Hf-Ta-Mn compound HfTaMn [No. 74] by DFT-r2SCAN => local magnetic moment on Hf -0.39 Bohr magnetons, local magnetic moment on Ta -0.42 Bohr magnetons, local magnetic moment on Mn 2.09 Bohr magnetons
potassium indium titanium bromide KIn2TiBr6 [No. 2] by r2SCAN+U+rVV10 => local magnetic moment on Ti 0.88 Bohr magnetons
magnesium manganese iodide MgMnI4 [No. 166] by r2SCAN+U+rVV10 => local magnetic moment on Mn 4.63 Bohr magnetons
SrCo4Sb12 [Im-3] by DFT-r2SCAN => local magnetic moment on Sr 0.03 Bohr magnetons, local magnetic moment on Co 0.59 Bohr magnetons
MgHf3Co4 [R-3m] by DFT-r2SCAN => local magnetic moment on Mg -0.07 Bohr magnetons
rubidium gallium neptunium chloride Rb2GaNpCl6 [No. 2] by r2SCAN+rVV10 => local magnetic moment on Np 3.67 Bohr magnetons
cesium mercury uranium chloride Cs2Hg2UCl6 [No. 12] by r2SCAN+rVV10 => local magnetic moment on U 1.89 Bohr magnetons
barium lanthanum zirconium oxide Ba2LaZrO6 [No. 12] by DFT-r2SCAN => local magnetic moment on La 0.03 Bohr magnetons
Hf-Mn-Co compound HfMnCo [No. 74] by DFT-r2SCAN => local magnetic moment on Hf -0.48 Bohr magnetons, local magnetic moment on Mn 2.96 Bohr magnetons, local magnetic moment on Co 1.56 Bohr magnetons
potassium mercury fluoride KHg2F7 [No. 65] by DFT-r2SCAN => local magnetic moment on Hg 0.18 Bohr magnetons
copper manganese bromide CuMnBr5 [No. 15] by r2SCAN+U+rVV10 => local magnetic moment on Cu -0.49 Bohr magnetons, local magnetic moment on Mn 4.09 Bohr magnetons
MnVP2O7 [No. 5] by r2SCAN+U => local magnetic moment on Mn 4.27 Bohr magnetons, local magnetic moment on V -2.27 Bohr magnetons
potassium sodium vanadium bromide KNa2VBr6 [No. 146] by r2SCAN+U+rVV10 => local magnetic moment on V 1.86 Bohr magnetons
platinum aluminum oxide Pt2AlO6 [No. 58] by DFT-r2SCAN => local magnetic moment on Pt 0.14 Bohr magnetons
La-Ga-Bi compound La5Ga2Bi [No. 140] by DFT-r2SCAN => local magnetic moment on Ga -0.04 Bohr magnetons
CaSc2Co9 [R-3m] by DFT-r2SCAN => local magnetic moment on Ca -0.13 Bohr magnetons, local magnetic moment on Sc -0.44 Bohr magnetons
K2VF5·H2O [No. 15] by r2SCAN+U => local magnetic moment on V 1.52 Bohr magnetons
Fr2Cu2F7 [C2/m] by DFT-r2SCAN => local magnetic moment on Cu 0.38 Bohr magnetons
manganese hafnium sulfide Mn2HfS4 [No. 91] by DFT-r2SCAN => local magnetic moment on Hf -0.03 Bohr magnetons
Fe-Cu compound FeCu3 [No. 187] by DFT-r2SCAN => local magnetic moment on Fe 2.92 Bohr magnetons
La3FeO6 [Cmc21] by r2SCAN+U => local magnetic moment on Fe 3.74 Bohr magnetons
Ca-Y-Ag compound CaY2Ag [No. 99] by DFT-r2SCAN => local magnetic moment on Ca 0.07 Bohr magnetons
Ta-Mn-Fe-Ir compound TaMnFeIr [No. 216] by DFT-r2SCAN => local magnetic moment on Ta -0.24 Bohr magnetons, local magnetic moment on Mn 3.64 Bohr magnetons, local magnetic moment on Fe 1.64 Bohr magnetons, local magnetic moment on Ir 0.27 Bohr magnetons
Pu(HSO4)2(SO4) [No. 2] by r2SCAN+U => local magnetic moment on Pu 3.63 Bohr magnetons
copper nickel gold oxide CuNiAuO4 [No. 74] by r2SCAN+U => local magnetic moment on Cu -0.13 Bohr magnetons, local magnetic moment on Ni 1.65 Bohr magnetons, local magnetic moment on Au 0.08 Bohr magnetons
Sc5Ge2Se2 [No. 64] by DFT-r2SCAN => local magnetic moment on Ge -0.04 Bohr magnetons
C8H20F6N4O6PRh2 [No. 2] by r2SCAN+rVV10 => local magnetic moment on Rh 0.28 Bohr magnetons
La-Mg-Sn compound La5MgSn3 [No. 193] by DFT-r2SCAN => local magnetic moment on Sn -0.07 Bohr magnetons
CuFeCr4Se4S4 [No. 216] by DFT-r2SCAN => local magnetic moment on Cu -0.09 Bohr magnetons, local magnetic moment on Fe -3.47 Bohr magnetons, local magnetic moment on Cr 2.73 Bohr magnetons, local magnetic moment on Se -0.14 Bohr magnetons, local magnetic moment on S -0.11 Bohr magnetons
Ca2MgFe(CO3)4 [P-1] by r2SCAN+U => local magnetic moment on Fe 3.50 Bohr magnetons
Ti-Co compound TiCo8 [No. 139] by DFT-r2SCAN => local magnetic moment on Ti -0.73 Bohr magnetons
YbMnF5 [C2/c] by r2SCAN+U => local magnetic moment on Yb -0.83 Bohr magnetons, local magnetic moment on Mn 4.09 Bohr magnetons